Calculated properties

GdHTe (space group P-6m2); r2SCAN; absolute local spin moment on Gd including SOC: 6.88 Bohr magnetons
Hf<sub>2</sub>GaC (space group R-3m), uniaxial strain ∥ [11-20]: +0.75%; SevenNet-l3i5 (machine-learned potential); lowest q = 0 optical phonon frequency ν<sub>opt</sub> (minus sign if imaginary): 103.5 cm⁻¹